Simulation summary

Calculations on RbKNaF<sub>4</sub> (rubidium potassium sodium fluoride) (Cmc2<sub>1</sub>) with DFT (r2SCAN) yield an average electron effective mass of 11.00 m_0.
With DFT (r2SCAN), we obtain for Hf<sub>7</sub>ZrO<sub>16</sub> (hafnium zirconium oxide) (I-4m2) an average electron effective mass of 1.40 m_0.